{"formula": "BaH2TeO2F4", "sg": "Pmn2_1", "xc": "DFT (r2SCAN)", "elastic constant (C44) [GPa]": 8.8, "elastic constant (C55) [GPa]": 16.5, "elastic constant (C66) [GPa]": 12.9}
{"formula": "C22H24N2O6S", "sg": "P1", "xc": "r2SCAN+rVV10", "elastic constant (C11) [GPa]": 16.8, "elastic constant (C12) [GPa]": 7.3, "elastic constant (C13) [GPa]": 9.2, "elastic constant (C22) [GPa]": 24.5, "elastic constant (C23) [GPa]": 10.6, "elastic constant (C33) [GPa]": 15.1}
{"formula": "MnSb2S4", "sg": "Pnma", "xc": "DFT (r2SCAN)", "elastic constant (C11) [GPa]": 43.5, "elastic constant (C12) [GPa]": 25.9, "elastic constant (C13) [GPa]": 16.8, "elastic constant (C22) [GPa]": 91.9, "elastic constant (C23) [GPa]": 21.2, "elastic constant (C33) [GPa]": 33.2}
{"formula": "RuAuAl2", "sg": "P4/mmm", "xc": "DFT (r2SCAN)", "elastic constant (C11) [GPa]": 278, "elastic constant (C12) [GPa]": 149, "elastic constant (C13) [GPa]": 133, "elastic constant (C33) [GPa]": 280, "elastic constant (C44) [GPa]": 93.0, "elastic constant (C66) [GPa]": 95.2}
{"formula": "LaAu5S4", "sg": "P-1", "xc": "DFT (r2SCAN)", "elastic constant (C45) [GPa]": 2.3, "elastic constant (C46) [GPa]": 0.6, "elastic constant (C56) [GPa]": -9.0}
{"formula": "Sr2SnS4", "sg": "Ama2", "xc": "r2SCAN+rVV10 and r2SCAN", "elastic constant (C44) [GPa]": 18.9, "elastic constant (C55) [GPa]": 15.8, "elastic constant (C66) [GPa]": 21.8}
{"formula": "Sc3GaTe2", "sg": "C2/m", "xc": "DFT (r2SCAN)", "elastic constant (C11) [GPa]": 110, "elastic constant (C12) [GPa]": 35.8, "elastic constant (C13) [GPa]": 44.6, "elastic constant (C22) [GPa]": 112, "elastic constant (C23) [GPa]": 45.2, "elastic constant (C33) [GPa]": 105}
{"formula": "KDy2Cl7", "sg": "P21/c", "xc": "r2SCAN+rVV10", "elastic constant (C44) [GPa]": 5.6, "elastic constant (C55) [GPa]": 1.5, "elastic constant (C66) [GPa]": 11.5, "elastic constant (C15) [GPa]": -0.1, "elastic constant (C25) [GPa]": -0.6, "elastic constant (C35) [GPa]": -2.3}
{"formula": "lanarkite-type Pb2O(SeO4)", "xc": "DFT (r2SCAN)", "elastic constant (C46) [GPa]": 4.5}
{"formula": "CaY5", "sg": "Amm2", "xc": "DFT (r2SCAN)", "elastic constant (C11) [GPa]": 67.5, "elastic constant (C12) [GPa]": 15.1, "elastic constant (C13) [GPa]": 15.3, "elastic constant (C22) [GPa]": 75.8, "elastic constant (C23) [GPa]": 26.5, "elastic constant (C33) [GPa]": 73.5}
{"formula": "Ti8C4N3", "sg": "C2/m", "xc": "DFT (r2SCAN)", "elastic constant (C11) [GPa]": 492, "elastic constant (C12) [GPa]": 131, "elastic constant (C13) [GPa]": 133, "elastic constant (C22) [GPa]": 480, "elastic constant (C23) [GPa]": 133, "elastic constant (C33) [GPa]": 486}
{"formula": "MgCd4S5", "sg": "R3m", "xc": "r2SCAN+rVV10", "elastic constant (C11) [GPa]": 90.7, "elastic constant (C12) [GPa]": 50.8, "elastic constant (C13) [GPa]": 45.3, "elastic constant (C33) [GPa]": 97.3, "elastic constant (C44) [GPa]": 14.5, "elastic constant (C14) [GPa]": -7.9}
{"formula": "SrZn11Al", "sg": "C2/m", "xc": "DFT (r2SCAN)", "elastic constant (C46) [GPa]": -1.0}
{"formula": "Y2Ag2Al3", "sg": "C2/m", "xc": "DFT (r2SCAN)", "elastic constant (C46) [GPa]": -1.5}
{"formula": "BeP2", "sg": "P21/c", "xc": "DFT (r2SCAN)", "elastic constant (C44) [GPa]": 55.6, "elastic constant (C55) [GPa]": 75.2, "elastic constant (C66) [GPa]": 73.5, "elastic constant (C15) [GPa]": -6.1, "elastic constant (C25) [GPa]": 7.1, "elastic constant (C35) [GPa]": -0.9}
{"formula": "ordered TiTa0.8Nb0.2", "sg": "C2/m", "xc": "DFT (r2SCAN)", "elastic constant (C44) [GPa]": 53.8, "elastic constant (C55) [GPa]": 40.8, "elastic constant (C66) [GPa]": 34.2, "elastic constant (C15) [GPa]": -1.0, "elastic constant (C25) [GPa]": -4.0, "elastic constant (C35) [GPa]": 1.4}